Simulation summary

With r²SCAN, we obtain for Ni3Sn (space group P63/mmc) (-0.8% biaxial strain in the (0001) plane) an εzz (z normal to the (0001) plane) of 0.588 %. Calculations on rhombohedral Ga4In3P6As (space group R3m, No. 160) (under biaxial strain of +3% in the (0001) plane) with HSE06 yield an εzz (z normal to the (0001) plane) of -1.389 %. With r²SCAN, we obtain for CaMgTe2 (space group R-3m) (-1.2% biaxial strain in the (0001) plane) an εzz (z normal to the (0001) plane) of 0.816 %. Calculations on rhombohedral Sn2HfSe6 (space group R-3, No. 148) (under biaxial strain of +2% in the (0001) plane) with HSE06+D3 yield an εzz (z normal to the (0001) plane) of -1.399 %.